First-principles data

Formula	Symmetry	Method	Maximum sphere-projected spin moment [Bohr magnetons]
Sc2C	P-3m1	r2SCAN	0.10
RaGdAgS3	C2/m	r²SCAN+rVV10	6.96